Calculated properties

Crystal & Theory & Remark & Result \\
\hline
P4/mmm K2PtCl4(100) on R3m Sb2TeSe2(0001) & r2SCAN+rVV10 & - & W_sep 0.180 J/m²; minimum distance across the interface d_min 3.44 angstrom; interface dipole -0.506 eV \\
NaMgF3(010)/ZnO(11-20) junction & r2SCAN+rVV10 & - & W_sep 1.53 J/m²; minimum distance across the interface d_min 2.00 angstrom; interface dipole -0.905 eV \\
Pm-3m Rb3AuO(110) on Pnna SnWO4(010) & r2SCAN+rVV10 & - & W_sep 0.563 J/m²; minimum distance across the interface d_min 2.75 angstrom; interface dipole -2.65 eV \\
Al(100)/NaRhO2(10-14) junction & r2SCAN+rVV10 & this method failed a lab check: work of separation & W_sep 2.19 J/m² \\
Co2MnGe(100)/Mg2NF(001) junction & r2SCAN+rVV10 & this method failed a lab check: work of separation & W_sep 2.33 J/m² \\
Na2Te(110)/TiO2(101) (I41/amd) junction & r2SCAN+rVV10 & - & W_sep 0.70 J/m²; minimum distance across the interface d_min 2.22 angstrom; interface dipole -0.72 eV \\
AgInO2(01-12)/AgCd2GaS4(100) junction & r2SCAN+rVV10 & - & W_sep 0.762 J/m²; minimum distance across the interface d_min 1.91 angstrom; interface dipole -0.542 eV \\
Li(110)/Ru5Si3(010) junction & r2SCAN+rVV10 & - & W_sep 2.51 J/m²; minimum distance across the interface d_min 2.45 angstrom; contact potential difference (CPD) -1.27 eV \\
GaTe(20-1)/XeF2(101) junction & r2SCAN+rVV10 & - & W_sep 0.24 J/m²; minimum distance across the interface d_min 3.21 angstrom; interface dipole -0.27 eV \\
Ag3PSe4(010)/GaAs(111)B junction & r2SCAN+rVV10 & - & W_sep 0.654 J/m²; minimum distance across the interface d_min 2.38 angstrom; interface dipole 0.604 eV \\
YScO3(110)/rhombohedral Ga2O3(01-12) junction & r2SCAN+rVV10 & - & W_sep 2.10 J/m²; minimum distance across the interface d_min 1.87 angstrom; interface dipole -1.34 eV \\
RbO(011)/CsO(011) junction & r2SCAN+rVV10 & - & W_sep 0.166 J/m²; minimum distance across the interface d_min 3.43 angstrom; interface dipole 0.0192 eV \\
MgMoN2(0001)/OsP2(001) junction & r2SCAN+rVV10 & - & W_sep 2.32 J/m²; minimum distance across the interface d_min 1.76 angstrom; interface dipole -1.64 eV \\
Immm CsS(101) on F-43m CdSe(110) & r2SCAN+rVV10 & - & W_sep 0.506 J/m²; minimum distance across the interface d_min 2.58 angstrom; interface dipole -2.56 eV \\
V3Ge(100)/TbTe(100) junction & r2SCAN+rVV10 & - & W_sep 1.78 J/m²; minimum distance across the interface d_min 2.76 angstrom; contact potential difference (CPD) 1.05 eV \\
YNiSb(100)/BaS(100) junction & r2SCAN+rVV10 & - & W_sep 1.36 J/m²; minimum distance across the interface d_min 2.50 angstrom; interface dipole 1.86 eV \\
NiBr2(0001)/Si(110) junction & r2SCAN+rVV10 & - & W_sep 0.208 J/m²; minimum distance across the interface d_min 3.56 angstrom; interface dipole -0.0285 eV \\
Cu2CdGeTe4(001)/Ge(100) junction & r2SCAN+rVV10 & - & W_sep 0.881 J/m²; minimum distance across the interface d_min 2.36 angstrom; interface dipole 0.119 eV \\
Cs2O(10-14)/CaSc2O4(100) junction & r2SCAN+rVV10 & - & W_sep 0.937 J/m²; minimum distance across the interface d_min 1.96 angstrom; interface dipole -1.60 eV \\
MgO(100)/LaN(100) junction & r2SCAN+rVV10 & - & W_sep 0.527 J/m²; minimum distance across the interface d_min 2.59 angstrom; interface dipole 0.0123 eV \\
XeF3(010)/NbRuSb(100) junction & r2SCAN+rVV10 & - & W_sep 5.14 J/m²; minimum distance across the interface d_min 1.87 angstrom; interface dipole 2.18 eV \\
Co2Si(001)/KDyS2(10-14) junction & r2SCAN+rVV10 & this method failed a lab check: work of separation & W_sep 1.01 J/m² \\
Al(110)/GaTe(20-1) junction & r2SCAN+rVV10 & this method failed a lab check: work of separation & W_sep 0.302 J/m² \\
ThO2(110)/AlF3(10-14) junction & r2SCAN+rVV10 & - & W_sep 0.955 J/m²; minimum distance across the interface d_min 1.76 angstrom; interface dipole -3.09 eV \\